DFT results

## HfWRe [Cmcm, No. 63]
r2SCAN meta-GGA results
total magnetic moment: 0.00 μB/formula unit

## benitoite-type BaTiGe3O9
r²SCAN+rVV10 results
total magnetic moment per formula unit: 0.00 μB

## Pt3In2P2 [R-3m]
r²SCAN+rVV10 results
total magnetic moment: 0.00 μB/formula unit

## Ir3WO8 [Immm, No. 71]
optB86b-vdW results
magnetic moment: 0.00 μB per formula unit

## In2S3 [Immm, No. 71]
r²SCAN+rVV10 results
net magnetic moment: 0.00 μB per formula unit

## Zn5Mn2Sb [I4mm, No. 107]
DFT (PBEsol) results
remark: not the ground state
total magnetic moment: 0.12 μB per formula unit

## CoAlSe3 [R3m, No. 160]
r²SCAN+rVV10 results
magnetic moment: 0.00 μB/formula unit

## HfIBr2 [Amm2, No. 38]
HSEsol results
total spin moment: 0.00 μB per formula unit

## Mg5Cd24SnSe30 [C2, No. 5]
HSEsol results
total magnetic moment: 0.00 μB per formula unit

## GaCrO3 [C2/m]
HSE06 hybrid DFT results
total spin moment per formula unit: 0.00 μB

## Mo2CrN [P6_3/mmc, No. 194]
HSE06 hybrid DFT results
remark: another spin order may be lower
net magnetisation per formula unit: 2.80 Bohr magnetons

## Ba2CdSb2 [Cmc2_1, No. 36]
r²SCAN+rVV10 results
net magnetisation per formula unit: 0.00 Bohr magnetons

## Mg2RhAs [F-43m, No. 216]
DFT (PBEsol) results
total magnetic moment per formula unit: 0.00 μB

## HfVSe3Te [Pm, No. 6]
HSE03 results
remark: another spin order may be lower
total spin moment: 1.52 μB/formula unit

## CuCrO(AsO4) [C2/c, No. 15]
r²SCAN+rVV10 results
remark: the magnetic order is undecided
magnetic moment: 2.0 μB per formula unit

## TlCa5Ge9O24 [P1, No. 1]
r2SCAN meta-GGA results
magnetic moment: 0.00 μB per formula unit